Calculated properties

Calculations on AgCuFeF₆ in C2/c with r2SCAN+U yield a vibrational free energy (50 K) of 46 meV/atom, a vibrational free energy (100 K) of 42 meV/atom, a vibrational free energy (200 K) of 27 meV/atom, a vibrational free energy (298 K) of 2 meV/atom, a vibrational free energy (600 K) of -114 meV/atom and a vibrational free energy (1000 K) of -325 meV/atom.